Calculated properties

* BeS [#160], Li<sub>i</sub>, in the growth regime where the defect forms most readily: r2SCAN with HSE06 band edges formation energy with Fermi level at valence band top (charge +1) -1.21 eV, formation energy with Fermi level at valence band top (charge 0) 2.75 eV